Computed values

formula  symmetry  functional  remark  result
BaAl2TiO6  No. 155  MACE-MPA-0 (machine-learned potential)  -  cell volume (hexagonal axes) 337.4 Å³; number of atoms in the cell 30
NaLiCu2Te2  P-3m1  PET-OMAD-S (machine-learned potential)  -  unit cell volume 123.0 Å³; number of formula units Z 1
CdIn4Sb4S  No. 160  GGA-PBEsol  -  unit cell volume (hexagonal axes) 983.8 Å³; number of formula units Z 3; volume per atom 32.79 Å³
Al4AsP3  No. 215  GGA-PBE  -  unit cell volume 174.6 Å³; number of formula units Z 1; volume per atom 21.83 Å³
hexagonal CsVCl3  P63/mmc  GGA-PBEsol  not the ground state  volume of the unit cell 257.6 Å³; number of formula units Z 2
AlGaN2  No. 26  GGA-PBEsol  -  unit cell volume 87.34 Å³; number of formula units Z 2
SnBi4S7  Cm  r²SCAN  -  conventional cell volume (Z = 2) 634.3 Å³
FeCoPt2  No. 47  GGA-PBEsol  -  cell volume (Z = 1) 52.77 Å³
Cu2SnTe3  No. 44  HISS  -  volume of the conventional unit cell (Z = 2) 344.2 Å³
Ti3Tc2Tl  No. 123  r²SCAN  -  conventional cell volume 98.40 Å³; number of atoms in the cell 6
1T-hafnium disulfide  No. 164  PET-OMat-S+D3(BJ) (machine-learned potential)  -  volume of the unit cell (3 atoms) 64.49 Å³; volume per atom 21.50 Å³
CdZn4S4Te  No. 160  HSE  -  cell volume (hexagonal axes, 30 atoms) 682.7 Å³
FeAl6Ge2  No. 189  AM05  -  unit-cell volume (9 atoms) 141.0 Å³
YHf2Re6  No. 63  r²SCAN  -  conventional cell volume 1266 Å³; number of atoms in the cell 72
PAt3O4  No. 13  r2SCAN+rVV10  -  conventional cell volume (32 atoms) 768.6 Å³
GaIn2P3  P3m1  GGA-PBE  -  unit cell volume 147.8 Å³; number of formula units Z 1; volume per atom 24.63 Å³
Hf2MoPt  No. 123  AM05  -  cell volume 69.92 Å³; number of formula units Z 1
GaAlAs2  No. 115  r²SCAN  -  unit-cell volume 182.6 Å³; number of formula units Z 2
FrPdSe2  No. 63  GGA-PBEsol  -  unit-cell volume (16 atoms) 638.5 Å³
Ti4NiPt3Ge4  P-43m  PET-OMAD-S (machine-learned potential)  -  volume of the conventional unit cell (12 atoms) 199.6 Å³
Sr2PdZnO4  No. 123  DFT-LDA  -  cell volume V (Z = 1) 130.3 Å³
inverse perovskite Sc3InN  -  GGA-PBEsol  -  conventional cell volume (5 atoms) 86.34 Å³
Li7Mn3N6  P-31m  r²SCAN  -  cell volume V (16 atoms) 129.6 Å³
Hf3P  No. 82  r²SCAN  -  cell volume (Z = 8) 607.0 Å³
Ag4CdP12  No. 60  r²SCAN  -  cell volume V 1324 Å³; number of formula units Z 4; volume per atom 19.47 Å³
NbRh5  No. 65  GGA-PBEsol  -  volume of the conventional unit cell 168.3 Å³; number of atoms in the cell 12
ZrTaGa4Al6  No. 121  PET-OMat-S (machine-learned potential)  -  conventional cell volume 424.7 Å³; number of formula units Z 2
SnPbGeTe3  No. 9  HSE  -  conventional cell volume (24 atoms) 772.4 Å³
Co3Se4  C2/m  GGA-PBEsol  -  volume of the conventional unit cell 214.1 Å³; number of atoms in the cell 14
V3CrRu4  Im-3m  AM05  -  cell volume V (16 atoms) 208.3 Å³
NaLi3Te2  No. 115  PBEsol+D3  -  volume of the unit cell (6 atoms) 144.2 Å³; volume per atom 24.03 Å³
strontium cyanate  No. 161  r²SCAN  -  unit cell volume (hexagonal axes) 1544 Å³; number of atoms in the cell 126